Al2CuAgTe4 (I-42m, No. 121), point defect Si_{Al}, in the growth regime where the defect forms most readily; r2SCAN+rVV10 with HSE06 band edges; formation energy at the VBM for charge state +1: 0.20 eV; formation energy at the VBM for charge state 0: 1.09 eV; formation energy at the VBM for charge state -1: 2.24 eV
P63/mmc K3As(0001) on I41/amd BaCu2O2(100); r2SCAN+rVV10; interfacial work of separation: 0.910 J m-2; shortest distance across the interface: 2.24 angstrom; interfacial dipole energy: -0.612 eV
glassy La0.65Al0.35Ox; r2SCAN+rVV10 (remark: a learned potential made the glass; this method failed its lab check; its conductivities tend to be low); κ_AF at 100 K: 0.398 W m-1 K-1; κ_AF at 150 K: 0.537 W m-1 K-1; κ_AF at 200 K: 0.630 W m-1 K-1; κ_AF at 250 K: 0.692 W m-1 K-1; κ_AF at 400 K: 0.785 W m-1 K-1; κ_AF at 500 K: 0.813 W m-1 K-1
Mg3SiO4F2 (Pnma, No. 62); r2SCAN shifted to the HSE06 gap; refractive index extrapolated to infinite wavelength: 1.55; ε_∞: 2.39; index of refraction n for 589 nm light: 1.56; static electronic birefringence: 0.015; Δn(589 nm): 0.015; reciprocal dispersive power: 88; vs experiment: refractive index = 1.573 (norbergite, at 589 nm)